Simulation summary

- PbZrO<sub>3</sub> (space group No. 148): DFT (r2SCAN) conventional cell volume (hexagonal axes) 517.3 Å³, number of atoms in the cell 30, volume per atom 17.24 Å³
- HfTa<sub>2</sub>Nb<sub>2</sub>N<sub>5</sub> (space group No. 38): PET-OMat-S (machine-learned potential) conventional cell volume (40 atoms) 444.3 Å³
- BiTe (space group P-3m1): GFN1-xTB (tight binding) conventional cell volume 370.9 Å³, number of atoms in the cell 12, volume per atom 30.91 Å³
- Ag<sub>4</sub>CaCdN<sub>2</sub>I<sub>2</sub> (space group No. 139): PET-OMAD-S (machine-learned potential) conventional cell volume (20 atoms) 383.2 Å³
- alpha-N (space group No. 205): HSE06+D3 (remark: doubtful: two programs disagree under rev-vdW-DF2) conventional cell volume (8 atoms) 170.6 Å³
- dhcp Co (space group P63/mmc): DFT-PBEsol conventional cell volume (4 atoms) 41.92 Å³
- wurtzite CdTe (space group No. 186): PBE+D3(BJ) conventional cell volume 140.1 Å³, number of formula units Z 2
- double perovskite Ba<sub>2</sub>CdReO<sub>6</sub>: AM05 conventional cell volume (Z = 4) 578.5 Å³
- Ca<sub>3</sub>Pt<sub>3</sub>Cu (space group No. 63): DFT (r2SCAN) conventional cell volume 596.7 Å³, number of formula units Z 4
- RbBaSb (space group No. 194): GAM conventional cell volume (Z = 2) 263.4 Å³, volume per atom 43.90 Å³
- MgTiO3 (space group P4mm): PBE+D3(BJ) conventional cell volume (Z = 1) 62.31 Å³
- MgPdBi<sub>2</sub> (space group No. 156): r2SCAN+rVV10 conventional cell volume (Z = 4) 405.9 Å³
- hcp Ir (space group No. 194): DFT (LDA) conventional cell volume (2 atoms) 27.75 Å³
- Ni9Ge (space group P4/mmm): DFT (r2SCAN) conventional cell volume (Z = 4) 429.2 Å³
- rhombohedral graphite (C) (space group No. 166): DFT (LDA) conventional cell volume (hexagonal axes) 51.78 Å³, number of atoms in the cell 6
- Mg5In2Ga4O8(PO4)4 (space group C2/m): DFT (r2SCAN) conventional cell volume 849.4 Å³, number of formula units Z 2
- ScMn<sub>3</sub>Pt<sub>12</sub> (space group No. 123): DFT (r2SCAN) conventional cell volume (Z = 1) 242.4 Å³
- cubic SrNbO<sub>3</sub>: DFT-PBEsol conventional cell volume (5 atoms) 64.87 Å³, volume per atom 12.97 Å³
- CaCu<sub>2</sub>In (space group No. 166): hybrid DFT (HSE06) conventional cell volume (hexagonal axes) 258.2 Å³, number of atoms in the cell 12
- K<sub>2</sub>YScTe<sub>4</sub> (space group No. 10): PET-MAD-S 1.6+D3(BJ) (machine-learned potential) conventional cell volume 266.0 Å³, number of atoms in the cell 8
- RbIBr<sub>2</sub> (space group No. 166): DFT (r2SCAN) conventional cell volume (hexagonal axes) 459.3 Å³, number of atoms in the cell 12
- ordered W<sub>0.75</sub>Mo<sub>0.25</sub>S<sub>2</sub> (space group No. 25): GFN1-xTB (tight binding) conventional cell volume (12 atoms) 205.9 Å³
- Ni(ClO2)Cl2 (space group Pc): r2SCAN+U conventional cell volume 471.1 Å³, number of atoms in the cell 24, volume per atom 19.63 Å³
- SrGe<sub>2</sub>O<sub>5</sub> (space group No. 78): r2SCAN+U conventional cell volume (32 atoms) 409.9 Å³